DFT-r2SCAN gives PtCa₂O₄ (Pbam) a unit cell volume (14 atoms) of 177.1 Å³ and a volume per atom of 12.65 Å³.
DFT-r2SCAN predicts that Sr6BiAl(BO3)6 (R-3) has a unit cell volume (hexagonal axes, Z = 3) of 1186 Å³ and a volume per atom of 12.35 Å³.
r²SCAN+U predicts that BaCo₂(PO₄)₂·H₂O (C2) has a unit cell volume of 376.3 Å³ and a number of atoms in the cell of 32.
DFT-HSE06 gives RhNb₄ (I4/m) a unit cell volume of 169.0 Å³ and a number of atoms in the cell of 10.
DFT (LDA) gives GeSiCSn (R3m) a unit cell volume (hexagonal axes, 24 atoms) of 425.3 Å³.
DFT-r2SCAN gives FePdSb4 (P21/c) a unit cell volume (12 atoms) of 261.8 Å³.
DFT-r2SCAN predicts that Ni₂CaGeAs (I4mm) has a unit cell volume (Z = 2) of 162.5 Å³ and a volume per atom of 16.25 Å³.
DFT-r2SCAN gives Zn₇Mg₅Ge₆O₂₄ (P1) a unit cell volume (42 atoms) of 558.4 Å³.